Computed values

## IrTe₂/antimonene monolayer
r²SCAN+rVV10 results
spacing: 3.05 Å
change of vacuum level on adding the sheet: -0.777 eV

## Os (0001) in contact with Ca-terminated CaSnO₃ (010)
r²SCAN+rVV10 results
spacing: 2.36 Å

## Ag (111) in contact with Li₃PO₄ (010)
r²SCAN+rVV10 results
spacing: 2.72 Å

## Au (111) in contact with Mg₂SiO₄ (100)
r²SCAN+rVV10 results
spacing: 2.37 Å

## Mo (110) in contact with PdCoO₂ (011̄2)
r²SCAN+rVV10 results
spacing: 1.68 Å

## TiAl (101) in contact with baddeleyite-structured HfO₂ (1̄11)
r²SCAN+rVV10 results
spacing: 1.23 Å

## Pt₃Sn (111) in contact with β-gallia-structured Ga₂O₃ (010)
r²SCAN+rVV10 results
spacing: 2.10 Å

## TiN (001) in contact with SrO-terminated SrTiO₃ (001)
r²SCAN+rVV10 results
remark: the interface didn't stay intact
spacing: 2.21 Å

## Mg (0001) in contact with 4H-structured SiC (112̄0)
r²SCAN+rVV10 results
spacing: 1.91 Å

## Cr (110) in contact with Y₂SiO₅ (001)
r²SCAN+rVV10 results
spacing: 1.26 Å

## La (111) in contact with BaF₂ (111)
r²SCAN+rVV10 results
spacing: 2.68 Å

## W (110) in contact with SrHfO₃ (001)
r²SCAN+rVV10 results
spacing: 1.45 Å